Computed values

| crystal | space group | theory | result |
|---|---|---|---|
| thallium mercury fluoride (TlHgF3) | Pm-3m | r²SCAN+rVV10 | cell volume V (Z = 1) 91.05 Å³; volume per atom 18.21 Å³ |
| antifluorite Li2Te | Fm-3m | RPBE | cell volume V 287.8 Å³; number of atoms in the cell 12 |
| rubidium yttrium indium iodide (RbYIn2I6) | R3 | PBEsol | cell volume V (hexagonal axes, Z = 3) 1364 Å³; volume per atom 45.47 Å³ |
| MnIrB2P2 | P1 | PBEsol | cell volume V 67.93 Å³; number of atoms in the cell 6; volume per atom 11.32 Å³ |